Calculated properties

Compound, Space group, Functional, Result
orthorhombic Ca2CrO4 (calcium chromium oxide), Pna21, r2SCAN+U, volume 13 Å³ per atom
monoclinic CuAgAl2S3Te, Cm, HSE, calculated band gap 2.0 eV